Simulation summary

SrCa2Ag2Sn2 (R-3m)
functional: r²SCAN
Ag 4d orbital occupancy per atom: 9.9
occupied Ag 4d band center relative to the Fermi level: -4.98 eV
Sn 5s orbital occupancy per atom: 1.6
occupied Sn 5s band center relative to the Fermi level: -7.42 eV
Sn 5p orbital occupancy per atom: 4.2
occupied Sn 5p band center relative to the Fermi level: -1.81 eV